DFT results

We ran PET-OMAD-S (machine-learned potential) on CdSb2 [I4122] and found that its lowest optical phonon frequency at Γ (imaginary shown as negative) is 33.66 1/cm.

We ran r2SCAN+rVV10 with HSE06 band edges on Ia-3 Dy2O3(110) on F-43m ZnS(110) (remark: 4f levels left out) and found that its barrier height for holes going from Dy₂O₃ to ZnS is -1.53 eV and its barrier height for electrons going from ZnS to Dy₂O₃ is 0.559 eV.

When CaGa₂SnO₆ [R-3, no. 148] is calculated with r2SCAN meta-GGA, the nearest-neighbour Ga–O distance is 1.93 angstrom, the nearest-neighbour Sn–O distance is 2.07 angstrom and the nearest-neighbour Ca–O distance is 2.38 angstrom.

We ran r2SCAN meta-GGA on BaAg4Se3 [Cmcm] and found that its conduction-band density-of-states effective mass is 0.20 mₑ, its N_C (300 K) is 2.3e+18 per cm³, its energy separation between the two lowest conduction bands is 1.02 eV, its hole effective mass is 0.35 mₑ, its valence-band density-of-states effective mass is 0.60 mₑ and its 300 K effective density of valence-band states N_V is 1.2e+19 per cm³.

We ran r2SCAN+rVV10 on HgIBr3 [C2/m] and found that its average net Bader charge per Hg atom is 0.69 e, its average net Bader charge per I atom is 0.21 e and its average net Bader charge per Br atom is -0.30 e.

We ran r2SCAN+U shifted to the HSE06 gap on BaMgVF6 [P-31c] and found that its index of refraction at 589 nm for light polarized perpendicular to the c-axis is 1.46 and its n_c(589 nm) is 1.47.

When Ni₁₀Ga₆B [P-31m, no. 162] is calculated with r2SCAN meta-GGA, the bulk resistivity times mean free path along the axis where the product is largest is 15.5 ×10⁻¹⁶ Ω m².

When HgTaS2 [R-3m] is calculated with r2SCAN+rVV10, the reflectivity (450 nm) is 35 %, the reflectivity (550 nm) is 40 %, the reflectivity (633 nm) is 49 % and the reflectivity (650 nm) is 49 %.

We ran SevenNet-l3i5 (machine-learned potential) on MgAuSb [F-43m, no. 216] and found that its modulus of rigidity (Hill average) is 13.78 GPa, its isotropic Young's modulus in the Voigt–Reuss–Hill (VRH) scheme is 38.81 GPa, its C11 is 85.09 GPa, its C12 is 62.82 GPa, its C44 is 15.90 GPa and its polycrystalline Poisson's ratio ν (Hill average) is 0.408.

We ran r2SCAN meta-GGA on CrNi6Cu [P4/mmm] and found that its Cr 3d orbital occupancy per atom is 5.1, its normalized first moment of the occupied Cr 3d projected density of states about E_F is -2.61 eV, its Ni 3d orbital occupancy per atom is 8.8, its normalized first moment of the occupied Ni 3d projected density of states about E_F is -2.14 eV, its Cu 3d orbital occupancy per atom is 9.8 and its normalized first moment of the occupied Cu 3d projected density of states about E_F is -2.88 eV.

When MnCo₂Al₃ [P4/mmm, no. 123] is calculated with r2SCAN meta-GGA, the N_3d(E_F) of Mn in states/(eV·Mn atom) is 0.67, the N_3d(E_F) of Co in states/(eV·Co atom) is 0.31 and the N_3p(E_F) of Al in states/(eV·Al atom) is 0.11.

When HfTaMn₄ [P-3m1, no. 164] is calculated with r2SCAN meta-GGA, the Hf 5d orbital occupancy per atom is 3.2, the normalized first moment of the occupied Hf 5d projected density of states about E_F is -2.06 eV, the Ta 5d orbital occupancy per atom is 4.1, the normalized first moment of the occupied Ta 5d projected density of states about E_F is -2.09 eV, the Mn 3d orbital occupancy per atom is 5.7 and the normalized first moment of the occupied Mn 3d projected density of states about E_F is -2.77 eV.

We ran HSE06 hybrid DFT on CsBaCl3 [P4/mbm] and found that its calculated minimum vertical band gap is 6.318 eV.

We ran r2SCAN+U on NbV₂O₇ [Pa-3, no. 205] and found that its V_zz(Nb) is 0.71 ×10²¹ V/m², its niobium electric field gradient (EFG) asymmetry parameter is 0.00, its magnitude of C_Q(Nb) is 5.48 MHz, its frequency of the uppermost Nb NQR line is 0.914 MHz, its V_zz(V) is 1.49 ×10²¹ V/m² and its vanadium electric field gradient (EFG) asymmetry parameter is 0.00.

When CuAu₅Ga₂ [Pbam, no. 55] is calculated with r2SCAN meta-GGA, the real relative permittivity (n² − k²) at 633 nm is -16 and the dielectric loss factor ε″ at 633 nm wavelength is 20.

We ran r2SCAN meta-GGA on a (10-10) slab of VGe₂ [P6₂22, no. 180] (top layer half a layer of Ge, then V) and found that its electron work function is 4.38 eV.

When a-Al₁₃.₈Nb₉.₆Hf₈.₆Sc₂.₄O₆₅.₆ is calculated with r2SCAN with HSE06's shift (remark: a learned potential made the glass), the calculated Tauc gap energy E_T is 4.57 eV and the real part of the refractive index at 633 nm is 1.969.

We ran HSE06 + SOC on free holes in CuPt-ordered Ga₂AsP [R3m, no. 160] and found that its Seebeck coefficient at 900 K and a carrier concentration of 1e+18 cm⁻³ is 618 μV/K, its Seebeck coefficient at 900 K and a carrier concentration of 1e+19 cm⁻³ is 422 μV/K, its Seebeck coefficient at 900 K and a carrier concentration of 1e+20 cm⁻³ is 241 μV/K and its Seebeck coefficient at 900 K and a carrier concentration of 1e+21 cm⁻³ is 105 μV/K.

We ran r2SCAN meta-GGA on Y₃Pt₂Sn₃ [P-62m, no. 189] and found that its average net Bader charge per Y atom is 1.72 e, its average net Bader charge per Pt atom is -1.78 e and its average net Bader charge per Sn atom is -0.53 e.

When CsMnSe₂ [C2/c, no. 15] is calculated with r2SCAN+rVV10, the incompressibility is 16 GPa.

When TaIrSi [F-43m, no. 216] is calculated with DFT-LDA, the incompressibility is 237 GPa.

We ran HSE06 hybrid DFT on KVS3 [P21/m] and found that its calculated band gap is 0.66 eV.

We ran r2SCAN+rVV10 on cubic lanthanum(100) grown on mullite-type Bi₂Al₄O₉(010) and found that its minimum atom–atom distance between film and substrate is 2.21 angstrom and its interface dipole is 0.26 eV.

We ran HSE06 hybrid DFT on SnGeO₄ [I4₁md, no. 109] and found that its calculated E_g (direct) is 3.13 eV.

We ran HSE06 hybrid DFT on LiCd₂GaSe₄ [I-42m, no. 121] and found that its calculated band gap is 2.32 eV.

We ran r2SCAN meta-GGA on Co5Al [P-62m] and found that its calculated band gap is 0.00 eV.

We ran r2SCAN meta-GGA on MgZn5S5Se [Cm] and found that its atomic volume is 20.6 A^3/atom.

We ran r2SCAN meta-GGA on AcScMgGe2 [I-4m2] and found that its bandgap calculated with spin–orbit coupling (SOC) is 0.00 eV.

When Fm-3m TiN(100) on Fm-3m K2Se(110) is calculated with r2SCAN+rVV10 with HSE06 band edges (remark: this method failed a lab check: a barrier's change between two metals on one substrate), the E_c − E_F at the interface is 0.373 eV and the E_F − E_v at the interface is 2.59 eV.

When Fm-3m LiCl(100) on Cmc21 Cs2Se3(010) is calculated with r2SCAN+rVV10 with HSE06 band edges, the barrier height for holes going from LiCl to Cs₂Se₃ is -3.57 eV and the barrier height for electrons going from Cs₂Se₃ to LiCl is 2.68 eV.

When CaY₁₂Co₆ [Im-3, no. 204] is calculated with r2SCAN meta-GGA, the N_3d(E_F) of Ca in states/(eV·Ca atom) is 0.30, the N_4d(E_F) of Y in states/(eV·Y atom) is 0.63 and the N_3d(E_F) of Co in states/(eV·Co atom) is 0.46.

We ran r2SCAN + SOC on free holes in In₄GeSb₂Te [I-42m, no. 121] (remark: The undoped crystal's own electrons and holes change the coefficient by 10 μV/K or more up to 10¹⁹ per cm³ at 300 K, up to 10¹⁹ at 600 K and up to 10¹⁹ at 900 K, and the second set's often at heavier doping and lower temperature too. Those values, of which some even have their sign reversed, hang on the gap, and on giving electrons and holes the same relaxation time. r2SCAN usually makes a gap too narrow. HSE06 gives these bands a gap of 0.22 eV) and found that its maximum power factor per unit relaxation time (PF/τ) at 300 K is 4.4 ×10¹⁰ W/(m K² s), its maximum power factor per unit relaxation time (PF/τ) at 600 K is 17 ×10¹⁰ W/(m K² s) and its maximum power factor per unit relaxation time (PF/τ) at 900 K is 35 ×10¹⁰ W/(m K² s).